DFT results

* Mg2Si in Fm-3m: HISS cell volume V (12 atoms) 253.7 Å³
* SrMg2IrGa in P4/mmm: r2SCAN cell volume V 121.3 Å³, number of atoms in the cell 5
* CaPb3 in Pm-3m, #221: r2SCAN+D3(BJ) cell volume V (Z = 1) 116.0 Å³, volume per atom 29.01 Å³
* ordered Sn0.5Si0.5C in P6_3mc, #186: PET-OMat-S (machine-learned potential) cell volume V 107.0 Å³, number of atoms in the cell 8